With r2SCAN, we obtain for Ga4MgCa (space group P-6m2, hexagonal) an E above hull of 0.0 meV atom⁻¹, an E_coh per atom of 2.92 eV atom⁻¹, an electronic density of states at the Fermi level N(E_F) of 0.20 per eV per atom, a γ_band of 2.76 mJ/(mol K²) and a mass density of 4.86 g/cm³.
Calculations on Cu5Rh7 (space group P3m1) with PBEsol+DMFT yield an electronic heat capacity coefficient of 45.23 mJ/(mol K²).
Calculations on CuAl with Pd on 1 of 10 Cu sites and Bi on 3 of 10 Al sites with r2SCAN (remark: it fails the test of stability) yield a reaction volume change ΔV/V_0 (elements → compound) of -4.82 %, an enthalpy of formation of -0.0657 eV/atom and an energy above the convex hull of competing phases of 0.2044 eV/atom.
Calculations on Ta5NbRu6 (space group Immm) with r2SCAN yield an E above hull of 3 meV atom⁻¹, an E_coh per atom of 7.41 eV atom⁻¹, an electronic density of states at the Fermi level N(E_F) of 0.63 per eV per atom, a γ_band of 17.8 mJ/(mol K²), a mass density of 14.11 g/cm³ and a spin-orbit-corrected formation energy per atom of -0.414 eV atom⁻¹.